{"compound": "monoclinic KNaTlCl3", "space_group": "P21/m", "method": "r2SCAN+rVV10", "magnitude of C_Q(Na) [MHz]": 2.19, "frequency of the uppermost Na NQR line [MHz]": 1.21, "V_zz at the Tl nucleus [×10²¹ V/m²]": -10.5, "EFG asymmetry parameter η at the Tl site": 0.25}
{"compound": "monoclinic NiPt6Ga2", "space_group": "C2/m", "method": "r2SCAN meta-GGA", "magnitude of C_Q(Ga) [MHz]": 13.3, "frequency of the uppermost Ga NQR line [MHz]": 7.24}
{"compound": "monoclinic Cs2K3NaBr6", "space_group": "C2/m", "method": "r2SCAN+rVV10", "magnitude of C_Q(Na) [MHz]": 1.00, "frequency of the uppermost Na NQR line [MHz]": 0.518}
{"compound": "triclinic RbMnSn2Br8", "space_group": "P-1", "method": "r2SCAN+U+rVV10", "magnitude of C_Q(Mn) [MHz]": 27.0, "frequency of the uppermost Mn NQR line [MHz]": 7.93, "V_zz at the Sn nucleus [×10²¹ V/m²]": -5.39, "EFG asymmetry parameter η at the Sn site": 0.53}